First-principles data

Calculations on Y₄SiTeSe₂ (P2/m, No. 10) with r²SCAN+rVV10 yield a reflectance (450 nm) of 28 %, a reflectance (550 nm) of 30 %, a reflectance (633 nm) of 31 % and a reflectance (650 nm) of 30 %.
Calculations on iron sulfide (FeS) (Cmme, No. 67) with r²SCAN+rVV10 (remark: without LO-TO splitting) yield a top optical phonon of 353 cm-1.
Calculations on Ba₈PtSi₂O₁₄ (C2/m, No. 12) with r²SCAN with spin–orbit coupling yield a r2SCAN gap with the coupling of 2.58 eV.
Calculations on the Pt-Au-Zn compound PtAu₈Zn₂ (C2/m, No. 12) with r2SCAN yield a mean Bader charge (Pt) of -0.15 e, a mean Bader charge (Au) of -0.16 e and a mean Bader charge (Zn) of 0.70 e.
With r²SCAN+U, we obtain for CaMnO2 (R-3m) an electron density of states mass of 0.38 m_e, an effective density of conduction states at 300 K of 5.8e+18 per cm³, a distance to the next conduction band of its spin of 0.34 eV, a hole mass of 6.4 m_e, a hole density of states mass of 6.9 m_e and an effective density of valence states at 300 K of 4.5e+20 per cm³.
Calculations on a (101) slab of samarium manganese silicide (SmMn₂Si₂) (I4/mmm, No. 139) (outermost layer a half layer of Sm, subsurface Mn) with r2SCAN yield a surface energy of 1.70 J/m2.
Calculations on a (001) slab of InTe₂Se (P2₁/m, No. 11) with r²SCAN+rVV10 yield a surface energy of 0.21 J/m2.
Calculations on ordered Mg₀.₅Hg₀.₅Te (I4̄2d, No. 122) (carriers: holes) with a thermal average over PBEsol's bands (fitted to HSE06's, with spin-orbit coupling) yield a holes' conductivity mass on HSE06's bands of 0.674 mₑ.
Calculations on EuPt2Si2 (I4/mmm) with r2SCAN yield a states at the Fermi level per eV per atom of its element (Eu 5d) of 0.54, a states at the Fermi level per eV per atom of its element (Eu 4f) of 1.01, a states at the Fermi level per eV per atom of its element (Pt 5d) of 0.44 and a states at the Fermi level per eV per atom of its element (Si 3p) of 0.33.
With PET-OMat-S (machine-learned potential), we obtain for the Fe-Pt-Mn compound Fe₂Pt₃Mn (C2/m, No. 12) (remark: not the ground state; without LO-TO splitting) a top optical phonon of 227 cm-1.
With r²SCAN with spin–orbit coupling, we obtain for the Rh-Pt-Cu compound RhPtCu₂ (R3̄m, No. 166) a spin magnetisation of 0.10 T.
Calculations on vanadium sulfide (VS₂) (R3̄m, No. 166) (on the lattice of TaS2) with rVV10 yield a net moment of 0.33 μB/atom.